Calculated properties

Zr2Pd9Ag [P4/mmm, No. 123]
functional: DFT-r2SCAN
ρ × λ (worst axis): 66.9 ×10⁻¹⁶ Ω m²

Sc3Fe2Co7 [R-3m]
functional: DFT-r2SCAN
Vzz(Fe): -5.03 ×10²¹ V/m²
electric field gradient asymmetry η at the iron nucleus: 0.00

HfFe2P2 [P-3m1]
functional: DFT-r2SCAN
magnitude of the spin contribution to the iron magnetic moment in the presence of SOC: 1.93 μ_B

Ba3In3Al2 [Cmcm, No. 63]
functional: DFT-r2SCAN
N(EF): 0.41 per eV per atom